Formula  Space group  Theory  Remark  Net moment [μB/formula unit]
orthorhombic F$_3$HgMn  Cmcm, No. 63  r2SCAN  another spin order may be lower  4.34
rhombohedral CuN$_3$Zr$_2$  R3m, No. 160  r2SCAN  -  0.00
hexagonal AlCHf  P6$_3$mc, No. 186  r2SCAN  -  0.00
triclinic CuO$_{48}$Si$_{23}$  P1, No. 1  r²SCAN0  the magnetic order is undecided  3.00
GdCo₂Ge₂  I4/mmm  PBEsol  not the ground state  7.09
triclinic CoIr$_2$S$_5$  P$\bar{1}$, No. 2  r²SCAN+rVV10  -  1.00
tetragonal BaMn$_4$O$_8$  I4/m, No. 87  r²SCAN+U  -  14.00
cubic O$_4$Pt$_3$Tl  Fm$\bar{3}$m, No. 225  r2SCAN  -  0.00